Calculated properties

Task: estimate the r2SCAN+U result for LaMnF6 (P21/m).
Answer: unit cell volume (Z = 2) 211.7 Å³

Task: estimate the PBE result for cubic La$_{3}$Sb (lanthanum antimonide) (Pm$\bar{3}$m, cubic).
Answer: unit cell volume 125.6 Å³ and number of formula units Z 1